Calculated properties

| formula | space group | functional | cell volume [Å³] | number of atoms in the cell | volume per atom [Å³] |
|---|---|---|---|---|---|
| MoZrHf2N4 | P3m1, #156 | PBEsol | 91.01 | 8 | 11.38 |